CsCeTeCl2 (space group Cmcm); r2SCAN+rVV10; formation energy: -2.21 eV per atom
SrZnBiSb (space group I4/mmm); DFT (LDA); formation energy: -0.55 eV per atom